Calculations on monoclinic Zr-Rh-Sn compound Zr3Rh4Sn in Pm, no. 6 with r²SCAN yield a real permittivity ε′ at 633 nm of 7.3 and an imaginary part of the dielectric constant at a wavelength of 633 nm of 20.

With r²SCAN, we obtain for cubic Ni-Ag-In compound Ni4AgIn in F-43m, no. 216 a real permittivity ε′ at 633 nm of -10 and an imaginary part of the dielectric constant at a wavelength of 633 nm of 17.

Calculations on hexagonal Sc-Mn-Co compound Sc2MnCo3 in P63/mmc, no. 194 with r²SCAN yield a real permittivity ε′ at 633 nm of -2.6 and an imaginary part of the dielectric constant at a wavelength of 633 nm of 22.

Calculations on orthorhombic La-Pt compound La2Pt in Pnma, no. 62 with r²SCAN yield a real permittivity ε′ at 633 nm of -7.7 and an imaginary part of the dielectric constant at a wavelength of 633 nm of 19.

Calculations on tetragonal Y-Ir-Sn compound YIr2Sn2 in P4/nmm, no. 129 with r²SCAN yield a real permittivity ε′ at 633 nm of 1.2 and an imaginary part of the dielectric constant at a wavelength of 633 nm of 16.

With r²SCAN, we obtain for tetragonal ordered Ga0.25Al0.75 in I4/mmm, no. 139 a real permittivity ε′ at 633 nm of -63 and an imaginary part of the dielectric constant at a wavelength of 633 nm of 33.

With r²SCAN, we obtain for orthorhombic Ti-Ni-Pt compound Ti2NiPt in Pmmn, no. 59 a real permittivity ε′ at 633 nm of 3.3 and an imaginary part of the dielectric constant at a wavelength of 633 nm of 23.

Calculations on Pd4Ag3Sb in I4/mmm with r²SCAN yield a real permittivity ε′ at 633 nm of -6.1 and an imaginary part of the dielectric constant at a wavelength of 633 nm of 16.